| compound | symmetry | theory | result |
|---|---|---|---|
| Au$_{2}$SnIn | Fm$\bar{3}$m, No. 225 | PBEsol | theoretical density 12.54 g/cm³; mean nearest-neighbour distance 2.999 Å; length of lattice vector a 6.926 Å; ⟨d⟩ from the Sn site to its 12 NNs 3.154 Å |
| Fe$_{7}$Ga | I4/mmm, No. 139 | r2SCAN | theoretical density 8.05 g/cm³ |